Simulation summary

Calculations on WTiC2 [P-6, #174] with PET-OMat-S (machine-learned potential) yield an E_form of -0.1 eV per atom.